Calculated properties

1. ZnPt<sub>3</sub>Ti<sub>2</sub> (space group C2/m): r2SCAN meta-GGA resistivity × MFP, worst axis 41.8 ×10⁻¹⁶ Ω m²
2. AlY<sub>2</sub>Si<sub>2</sub> (space group P4/mbm): r2SCAN meta-GGA resistivity × MFP, worst axis 27.5 ×10⁻¹⁶ Ω m²
3. Cr<sub>3</sub>Mo<sub>2</sub>C<sub>2</sub> (space group C2/m): r2SCAN meta-GGA resistivity × MFP, worst axis 16.6 ×10⁻¹⁶ Ω m², degree of transport spin polarisation 10 %
4. Pd4Ge (space group P-1): r2SCAN meta-GGA resistivity × MFP, worst axis 12.3 ×10⁻¹⁶ Ω m²